Computed values

With DFT (r2SCAN), we obtain for Au2Sn2Bi [P4/mbm] an Au 5d projected DOS at the Fermi level (states/eV per Au atom) of 0.090, a Sn 5s projected DOS at the Fermi level (states/eV per Sn atom) of 0.092, a Sn 5p projected DOS at the Fermi level (states/eV per Sn atom) of 0.48, a Bi 6s projected DOS at the Fermi level (states/eV per Bi atom) of 0.032 and a Bi 6p projected DOS at the Fermi level (states/eV per Bi atom) of 0.50.
With DFT (r2SCAN), we obtain for SrRhPdGe2 [I-4m2] a Sr 4d projected DOS at the Fermi level (states/eV per Sr atom) of 0.40, a Rh 4d projected DOS at the Fermi level (states/eV per Rh atom) of 0.93, a Pd 4d projected DOS at the Fermi level (states/eV per Pd atom) of 0.46, a Ge 4s projected DOS at the Fermi level (states/eV per Ge atom) of 0.037 and a Ge 4p projected DOS at the Fermi level (states/eV per Ge atom) of 0.48.